Simulation summary

According to r²SCAN with HSE06 band edges, Ba vacancy in BaZnF4 (space group Cmc21) (remark: further charges may be stable) has an emission width at 300 K (electron capture at charge -1) of 0.83 eV.
At the r²SCAN+rVV10 with HSE06 band edges level, Sn on Sb's site in YSbSe3 (space group P21/m) shows an emission width at 300 K (electron capture at charge 0) of 0.29 eV.
According to r²SCAN with HSE06 band edges, Sc_Hf in rutile hafnium dioxide (remark: further charges may be stable) has an emission width at 300 K (electron capture at charge 0) of 0.68 eV.
At the r²SCAN with HSE06 band edges level, a vanadium-on-In substitution in BiInO3 (bismuth indate) (space group Pna21) shows an emission width at 300 K (electron capture at charge +2) of 0.62 eV.
According to r²SCAN with HSE06 band edges, V_Al in theta-aluminium oxide (on the 4i (0.09, 0, 0.3) site) has an emission width at 300 K (electron capture at charge -2) of 0.80 eV.
At the DFT-HSE06 level, B_O in bixbyite scandium(III) oxide shows an emission width at 300 K (hole capture at charge +2) of 0.66 eV.
At the r²SCAN+rVV10 with HSE06 band edges level, C_O in Ta6O19Te2 (space group P63/m) (on the 12i (0.06, 0.63, 0.56) site) (remark: further charges may be stable) shows an emission width at 300 K (hole capture at charge -2) of 0.57 eV.
At the r²SCAN with HSE06 band edges level, Lu vacancy in fergusonite LuNbO4 (space group C2/c) (remark: further charges may be stable) shows an emission width at 300 K (electron capture at charge 0) of 0.82 eV.
At the r²SCAN+rVV10 with HSE06 band edges level, V_Se in β-gallium(II) selenide (space group P63/mmc) shows an emission width at 300 K (hole capture at charge -1) of 0.34 eV.
According to DD-RSH-CAM, V_As in CuAu-ordered Ga0.5Al0.5As (space group P-4m2) (remark: further charges may be stable) has an emission width at 300 K (hole capture at charge 0) of 0.35 eV.
At the r²SCAN with HSE06 band edges level, N_Se in wurtz-kesterite SnZnLi2Se4 (site at 0.12 0.18 0.5, multiplicity 2, Wyckoff letter a) (remark: further charges may be stable) shows an emission width at 300 K (electron capture at charge 0) of 0.39 eV.
According to r²SCAN+rVV10 with HSE06 band edges, S_Cd in ordered Mg0.2Cd0.8S (space group I-4) has an emission width at 300 K (hole capture at charge -1) of 0.50 eV.
At the r²SCAN with HSE06 band edges level, Pb_Ba in BaPbF6 (barium hexafluoroplumbate) (space group R-3) (remark: further charges may be stable) shows an emission width at 300 K (electron capture at charge +2) of 0.76 eV.
According to r²SCAN with HSE06 band edges, Ru vacancy in RuSbS (space group P21/c) (remark: further charges may be stable) has an emission width at 300 K (hole capture at charge -1) of 0.20 eV.
At the r²SCAN with HSE06 band edges level, Mn_Dy in DyRbO2 (space group R-3m) shows an emission width at 300 K (electron capture at charge +1) of 0.79 eV.
At the r²SCAN with HSE06 band edges level, Mn on Mo's site in BaMo3O10 (space group P21/c) (site 4e at 0.35 0.63 0.41) (remark: further charges may be stable) shows an emission width at 300 K (electron capture at charge +1) of 0.63 eV.